Q: What does GFN1-xTB (tight binding) give for Ga3P2As in P3m1, #156?
A: The cell volume V (Z = 1) is 137.8 Å³.

Q: What does PBEsol give for BaSr2Al3Sn3H3 in R3, #146?
A: The cell volume V (hexagonal axes) is 797.4 Å³ and the number of formula units Z is 3.